DFT results

compound  symmetry  functional  result
CaFe2O2(AsO4)2  C2/m  r2SCAN+U  m_h* (∥ b) 1.4 m₀; hole effective mass at 18° from [101] 4.1 m₀; hole effective mass at 10° from [10−1] 19 m₀
Ga2HgBr8  C2/m, No. 12  r2SCAN+rVV10  m_h* (∥ b) 1.9 m₀; hole effective mass at 2° from [10−1] 7.0 m₀; hole effective mass at 26° from the normal to the ab plane 9.7 m₀
Sr5Na2Cl12  C2/m, No. 12  r2SCAN+rVV10  m_h* (∥ b) 0.81 m₀; hole effective mass at 5 degrees from the crystallographic c direction 43 m₀
K3SiH7  C2/m, No. 12  r2SCAN  hole effective mass at 9° from [101] 0.79 m₀; m_h* (∥ b) 0.93 m₀; hole effective mass at 24° from [10−1] 2.0 m₀
CrZn2K2Se4  C2/m, No. 12  r2SCAN+rVV10  m_h at 9° to [100] 6.6 m₀; m_h* (∥ b) 28 m₀; hole effective mass at 9° from the normal to the ab plane 41 m₀
CsBiCdCl6  P312  r2SCAN+rVV10  hole effective mass m_h* in the (001) plane 29 m₀; m_h* (∥ c) 35 m₀
ScAgSe2  Cm, No. 8  r2SCAN  m_h* (∥ c) 0.31 m₀; m_h* (∥ b) 0.46 m₀; m_h* normal to the bc plane 1.9 m₀
PuPb2CsO6  R3, No. 146  r2SCAN  hole effective mass m_h* in the (001) plane 2.2 m₀; m_h* (∥ c) 1.4 m₀
V3IrO9  C2/c, No. 15  r2SCAN+U  hole effective mass at 5 degrees from the direction perpendicular to the bc plane 1.1 m₀; m_h* (∥ b) 3.2 m₀; hole effective mass at 5 degrees from the crystallographic c direction 9.5 m₀
CdMgPbCl6  P-31c, No. 163  r2SCAN+rVV10  hole effective mass m_h* in the (001) plane 1.5 m₀; m_h* (∥ c) 0.83 m₀
HfRb2S4  Pbca, No. 61  r2SCAN+rVV10  hole effective mass along the a axis 0.40 m₀; m_h* (∥ c) 28 m₀
BeThN2  Cmcm  r2SCAN  m_h* (∥ b) 0.42 m₀; hole effective mass along the a axis 0.50 m₀; m_h* (∥ c) 0.77 m₀
Sc2CaTe4  Cmcm, No. 63  r2SCAN+rVV10  m_h* (∥ c) 0.25 m₀; m_h* (∥ b) 0.55 m₀; hole effective mass along the a axis 1.0 m₀
Cd5B3O9Cl  Cm, No. 8  r2SCAN  hole effective mass at 11 degrees from the direction perpendicular to the bc plane 2.8 m₀; m_h* (∥ b) 15 m₀; hole effective mass at 11 degrees from the crystallographic c direction 17 m₀
Rb3CrNp2S6  C2/m  r2SCAN+rVV10  m_h* (∥ b) 1.8 m₀; hole effective mass along the a axis 2.0 m₀
tetragonal MoNd2O6  I41/acd, No. 142  r2SCAN  hole effective mass m_h* in the (001) plane 1.6 m₀
C2H2BClF3N  P-1, No. 2  r2SCAN+rVV10  hole effective mass along the a axis 3.8 m₀; hole effective mass at 15° from [011] 47 m₀
ZnBa2F6  I4/mmm, No. 139  r2SCAN  hole effective mass m_h* in the (001) plane 3.2 m₀
C3H8CuN2O4  P21/c, No. 14  r2SCAN+rVV10  hole effective mass along the a axis 12 m₀; m_h* (∥ b) 16 m₀
SrFeSnP3O12  R-3, No. 148  r2SCAN+U  hole effective mass m_h* in the (001) plane 11 m₀; m_h* (∥ c) 17 m₀
RbTl2PaTe4  P2/m  r2SCAN+rVV10  m_h at 8° to [100] 0.42 m₀; m_h* (∥ b) 0.78 m₀; hole effective mass at 8° from the normal to the ab plane 2.0 m₀
SrRbBr3  R-3, No. 148  r2SCAN+rVV10  hole effective mass m_h* in the (001) plane 8.3 m₀; m_h* (∥ c) 6.3 m₀
NpSb2O6  C2/m, No. 12  r2SCAN+rVV10  hole effective mass at 22° from [10−1] 0.79 m₀; m_h* (∥ b) 1.3 m₀; hole effective mass at 29° from [101] 2.5 m₀
TaSr2LiN3F  Pbca, No. 61  r2SCAN  hole effective mass along the a axis 2.6 m₀; m_h* (∥ b) 6.9 m₀; m_h* (∥ c) 10 m₀
InGaSeS  P3m1  r2SCAN+rVV10  hole effective mass m_h* in the (001) plane 2.4 m₀; m_h* (∥ c) 0.16 m₀
Ga2Ru  Fddd, No. 70  r2SCAN  hole effective mass along the a axis 0.13 m₀; m_h* (∥ c) 0.27 m₀; m_h* (∥ b) 0.30 m₀
NH4B3H8  Cmcm  r2SCAN+rVV10  m_h* (∥ c) 1.5 m₀; hole effective mass along the a axis 2.1 m₀; m_h* (∥ b) 7.3 m₀
lead titanate  R-3c, No. 167  r2SCAN  hole effective mass m_h* in the (001) plane 0.54 m₀; m_h* (∥ c) 0.50 m₀
C6H3ONCl4  P-1  r2SCAN+rVV10  m_h at 3° to [100] 2.1 m₀; hole effective mass at 3° from the normal to the ab plane 11 m₀
orthorhombic barium metaplumbate  -  r2SCAN  hole effective mass along the a axis 0.44 m₀; m_h* (∥ c) 0.99 m₀; m_h* (∥ b) 6.3 m₀
Ba2VO4  P21/c  r2SCAN+U  m_h* (∥ b) 13 m₀; hole effective mass along the a axis 13 m₀
BiCrGeO6  P42nm  r2SCAN+U  hole effective mass m_h* in the (001) plane 3.2 m₀